First-principles data

| compound | symmetry | theory | result |
|---|---|---|---|
| Al3GaO8Ti | Cm | hybrid DFT (HSE06) | volume of the unit cell 271.3 Å³; number of atoms in the cell 26; volume per atom 10.43 Å³ |
| CaCu5-type Cu5Y | - | PW91 | volume of the unit cell 89.16 Å³; number of formula units Z 1; volume per atom 14.86 Å³ |
| CaAl2Si2-type As2BaMg2 | P-3m1 | DFT (PBEsol) | volume of the unit cell (Z = 1) 132.4 Å³ |
| MoTe2 | P31m | r²SCAN+rVV10 | volume of the unit cell (9 atoms) 234.2 Å³ |
| Cd4SeS3 | P-43m | DFT (LDA) | volume of the unit cell 201.3 Å³; number of formula units Z 1 |
| CoNi3Cu3 | R3m | DFT (PBEsol) | volume of the unit cell (hexagonal axes, Z = 3) 226.0 Å³ |
| thortveitite-type Ge2O7Sc2 | - | optB88-vdW | volume of the unit cell 280.2 Å³; number of atoms in the cell 22; volume per atom 12.74 Å³ |
| AsV | P6_3/mmc | DFT (PBE) | volume of the unit cell 61.08 Å³; number of formula units Z 2 |